We ran HSE on orthorhombic Au₂SiTe₃ (Cmc2₁, No. 36) and found that its theoretical band gap is 1.96 eV.
When orthorhombic Ba₂ZnAs₂ (Ibam, No. 72) is calculated with r2SCAN+rVV10, the bulk over shear modulus is 1.95, the longitudinal sound speed is 3.67 km/s, the transverse sound speed is 2.03 km/s, the mean sound speed is 2.26 km/s, the Debye temperature is 216 K and the minimum lattice thermal conductivity is 0.44 W/(m K).
When the GdSi₂/SiGe(001) metal-semiconductor junction is calculated with r2SCAN with HSE06 band edges (remark: 4f levels left out), the electron barrier is 0.61 eV and the hole barrier is 0.42 eV.
When electrons in MgB2C2 (Pnnm) is calculated with HSE06 + spin-orbit coupling, the highest power factor over relaxation time (with a coefficient of at least 100 microvolt per K, 300 K) is 17 ×10¹⁰ W/(m K² s).
When the tetragonal TiVMoCo (110) surface (P4mm, No. 99) (8.5 Å thick) is calculated with GGA-PBEsol, the surface energy is 2.51 J/m2.
We ran r²SCAN on cubic RuZn₃ (Pm3̄m, No. 221) and found that its formation energy is -0.17 eV/atom.
We ran r2SCAN+U on monoclinic Na₃CrSiO₄(CO₃) (P2₁/m, No. 11) and found that its formation energy is -2.32 eV/atom.
We ran PET-OMat-S (machine-learned potential) on orthorhombic InScAl₃Sb₅ (Imm2, No. 44) and found that its formation energy is -0.17 eV/atom.